Calculations on Pb<sub>3</sub>SnSe<sub>4</sub> in P4/mmm with r²SCAN+rVV10 yield a permittivity at 633 nm (ε1) of 26 and a permittivity at 633 nm (ε2) of 18.
With r2SCAN, we obtain for Ca<sub>4</sub>MgAg<sub>5</sub> in P4/mmm a permittivity at 633 nm (ε1) of -13 and a permittivity at 633 nm (ε2) of 9.6.